DFT results

Task: estimate the r2SCAN+U result for Fe4OF7 [Cm].
Answer: unit-cell volume (24 atoms) 286.8 Å³

Q: What does DFT (r2SCAN) give for Ca2PdGe2 [Immm]?
A: The unit-cell volume is 217.5 Å³, the number of atoms in the cell is 10 and the volume per atom is 21.75 Å³.

Q: What does r2SCAN+rVV10 give for monoclinic LiBH₄ (lithium borohydride) [Cc]?
A: The unit-cell volume is 192.7 Å³ and the number of atoms in the cell is 24.

Q: What does DFT (LDA) give for Na2AgAuSe2 [P-6m2]?
A: The unit-cell volume (6 atoms) is 127.5 Å³.